Computed values

compound & symmetry & method & E_above_hull [meV/atom] & cohesive energy [eV atom⁻¹] & DOS at the Fermi level [per eV per atom] & bare Sommerfeld coefficient [mJ/(mol K²)] & mass density [g/cm3] \\
\hline
GaCr$_{3}$Se$_{6}$ & P3m1, no. 156 & r2SCAN & 15 & 3.65 & 0.23 & 5.4 & 5.33 \\